Simulation summary

r2SCAN+rVV10 run on NbMoCr₃C₂ (Cm, monoclinic), uniaxial [001] strain of +2% finished: atomic volume = 10.7 Å^3/atom
vdW-DF run on ScAl₃N₄ (R3m, rhombohedral), ε_biax = +1.5% in the (0001) plane finished: atomic volume = 12.1 Å^3/atom
OFR2 run on Sc₂RuAu (Fm3̄m, cubic) finished: atomic volume = 17.4 Å^3/atom
DFT (r2SCAN) run on Ni₃Si₂ (Fdd2, orthorhombic) finished: atomic volume = 10.7 Å^3/atom